First-principles data

formula, symmetry, system, method, remark, result, expt.
Zr6AuBi, Pm-3, -, r2SCAN meta-GGA, -, plasma energy 3.12 eV; Fermi velocity v_F (rms) 3.69 ×10⁵ m/s; resistivity–mean free path product (ρλ) 19.1 ×10⁻¹⁶ Ω m², -
La₃SbSe₂, Immm, -, r2SCAN+rVV10, -, V/N 30 Å³ per atom, -
CoRhAs, Pnma, -, r2SCAN meta-GGA, -, mean net atomic charge of Co from Bader analysis 0.20 e; mean net atomic charge of Rh from Bader analysis -0.08 e; mean net atomic charge of As from Bader analysis -0.12 e, -
Mn₂FeCoHfZrSi₄, P2, -, HSE06 hybrid DFT, -, DOS within ~0.4 eV of E_F 0.251 states/eV per atom; degree of spin polarisation around E_F -5.39 %; highest spin magnetic moment among all atomic sites 3.648 Bohr magnetons, -
AuIn₂(111)/α-In₂Se₃ monolayer (octahedral In down) junction, -, -, r2SCAN+rVV10, -, unrelaxed interfacial cleavage energy 0.606 J m⁻²; interfacial separation d_int 2.523 angstrom; contact work function 4.233 eV; vacuum level shift on adding the 2D layer -0.401 eV, -
CaPt₂In, P6₃/mmc, -, r2SCAN meta-GGA, -, maximum ρλ over the transport axes 19.1 ×10⁻¹⁶ Ω m², -
ordered In₀.₇₅Al₀.₂₅P, R3̄m, uniaxial strain ε = -3% along [0001], DFT (PBEsol), -, DOS within ~0.2 eV of E_F 0.459 states/eV per atom; E_strain 4.655 meV per atom; uniaxial stress (tension positive) -2.366 GPa, -
Hg3Ga2I2, P2/m, -, r2SCAN+rVV10, -, CIE 1976 lightness 66; a* 7; CIE b* 4; CIELAB chroma 8, -
Ag₂HgBr₂I₂, P1, -, DSH, -, calculated smallest valence-to-conduction band gap at the same k-point 3.359 eV, -
MgCuGa2, Cmcm, -, r2SCAN meta-GGA, -, ε_2^inter(0.5 eV) 24; ε_2^inter(0.75 eV) 33; ε_2^inter(1 eV) 44; ε_2^inter(1.25 eV) 44; ε_2^inter(1.5 eV) 38; ε_2^inter(2 eV) 32, -
crednerite CuMnO₂, -, -, G0W0@HSE06, -, "minimum spin-conserving direct band gap (HSE06+G0W0) 2.65 eV; CBM exchange splitting (G0W0, HSE06 starting point) 0.00 eV; E_g (G0W0/HSE06) 2.07 eV; valence band edge spin splitting (HSE06+G0W0) 0.00 eV", -
Ti₂TaVGe₂, Immm, -, DFT (PBEsol), -, bulk modulus B 161 GPa, -
ordered Ba₀.₅Ca₀.₅O, Pnma, Li_{Ca} center, r2SCAN with HSE06 band edges, further charges may be stable, "zero-phonon line for electron capture in charge state 0 3.40 eV; lattice relaxation energy for electron capture by the 0 charge state 0.82 eV; avg. phonon energy (e⁻ capture at q = 0) 43 meV; S (Huang–Rhys, lower bound) for e⁻ capture at q = 0 18.9; configuration-coordinate crossing-point barrier for electron capture by the 0 charge state 2.03 eV; E_em (radiative e⁻ capture, initial charge 0) 2.58 eV", -
PbBiO₂I, Cmcm, -, r2SCAN meta-GGA, -, magnitude of the I quadrupole coupling constant 153 MHz; highest I NQR frequency 45.9 MHz, -
BiAsO4, I41/a, -, r2SCAN meta-GGA, -, E_f -1.4 eV/atom, BiAsO4 (phase not stated): formation enthalpy = -795.21 kJ/mol (298.15 K)
Sc₂ZrPdO, P4/mmm, -, r2SCAN meta-GGA, -, per-atom electron population of the occupied Sc(3d) states 1.8; occupied Sc 3d band center relative to the Fermi level -1.83 eV; per-atom electron population of the occupied Zr(4d) states 3.0; occupied Zr 4d band center relative to the Fermi level -1.80 eV; per-atom electron population of the occupied Pd(4d) states 9.2; occupied Pd 4d band center relative to the Fermi level -3.14 eV, -
SrTiO₃(100) (Pm3̄m) on top of BiOCl(001) (P4/nmm), -, -, r2SCAN+rVV10 with HSE06 band edges, -, E_v(film) - E_v(substrate) 1.86 eV, -
SrPt₂Au₄, I4/mmm, -, r2SCAN meta-GGA, -, average Bader volume of Sr 16.4 Å^3; average Bader volume of Pt 18.7 Å^3; average Bader volume of Au 20.0 Å^3, -
Ti₅NbFe₄, P4/mmm, -, r2SCAN meta-GGA, -, C11 376 GPa; C12 90.3 GPa; C13 112 GPa; C33 305 GPa; C44 85.3 GPa; C66 62.0 GPa, -
YGaSn₂, I4/mmm, -, r2SCAN meta-GGA, -, ε_2^inter(3 eV) 15; ε_2^inter(5 eV) 6.1, -
Ga₇P₃As₂Sb₂, R3m, [112̄0]–[0001] shear strain: +1.2%, r2SCAN meta-GGA, -, minimum optical phonon frequency ω_min at the Γ point (imaginary modes negative) 33.65 cm-1, -
Zr₂PtNiGe₂, P4̄m2, -, DFT (PBEsol), -, "minimum optical phonon frequency ω_min at the Γ point (imaginary modes negative) 126.3 cm-1; κ_l,avg (300 K) 10.50 W/m-K; κ_lat ⊥ c at 300 K 11.08 W/m-K; κ_L along the c axis at 300 K 9.337 W/m-K; average lattice thermal conductivity of the isotopically pure crystal at 300 K 11.08 W/m-K", -
Cu3(AsF6)F6, Im-3m, -, r2SCAN meta-GGA, has imaginary modes; without LO-TO splitting, highest phonon wavenumber at q = 0 (without LO–TO splitting) 697 cm-1, -
EuIr₂B₂, Fddd, -, r2SCAN meta-GGA, -, μ_0M_s 1.07 T; degree of spin polarisation at the Fermi energy 63 %, -
Ag₃PdSc₃O₈, C2/m, -, r2SCAN meta-GGA, -, specific heat c_v at 298 K 0.426 J/(g K), -
YCr2Ga2C, P4/mmm, -, DFT (PBEsol), -, minimum optical phonon frequency ω_min at the Γ point (imaginary modes negative) 144.4 cm-1, -
CsErZnTe₃, Cmcm, -, r2SCAN+rVV10 and r2SCAN, -, frequency of the most intense IR-active phonon 105 cm-1; integrated IR intensity (strongest peak) 229 km/mol; infrared intensity sum 769 km/mol; wavenumber of the highest-lying longitudinal polar phonon 199 cm-1, -
Au₄Zn₃, R3̄m, -, r2SCAN meta-GGA, -, ε_2^inter(0.5 eV) 96; ε_2^inter(0.75 eV) 77; ε_2^inter(1 eV) 42; ε_2^inter(1.25 eV) 20; ε_2^inter(1.5 eV) 11; ε_2^inter(2 eV) 5.6, -
La₂MgGeO₆, R3̄, V_{O} center, r2SCAN with HSE06 band edges, -, emission linewidth at 300 K for hole capture by the 0 charge state 0.72 eV, -
SrTa₂N₄, Cmcm, -, HSE06 hybrid DFT, -, calculated smallest direct gap 1.43 eV; calculated E_gap with SO coupling 1.15 eV; calculated minimum direct band gap with spin-orbit coupling 1.43 eV, -
La₃BiS₆, R3̄, -, "AMSET without the carriers' screening of phonons (r2SCAN's bands fitted to HSE06's, with spin-orbit coupling)", -, μ_p at 900 K from AMSET 1 cm2/V·s; AMSET-calculated p-type power factor maximized over carrier concentration at 900 K 1.4 μW/(cm K²); AMSET-predicted Seebeck coefficient α at n_h = 10¹⁹ cm⁻³ and T = 900 K 491 μV/K; peak p-type ZT at 900 K with an assumed lattice thermal conductivity 0.12; hole mobility μ_h at 900 K along the second-highest-mobility axis (AMSET) 1 cm2/V·s; Fröhlich scattering rate for holes in the pristine material at 900 K 899.4 per ps, -
amorphous Si57Hf29Pb14 oxide, -, -, r2SCAN+rVV10, a learned potential made the glass, harmonic c_V at 100 K 0.161 J/(g K); harmonic c_V at 150 K 0.233 J/(g K); harmonic c_V at 200 K 0.292 J/(g K); harmonic c_V at 250 K 0.339 J/(g K); harmonic c_V at 300 K 0.377 J/(g K); harmonic c_V at 400 K 0.432 J/(g K), -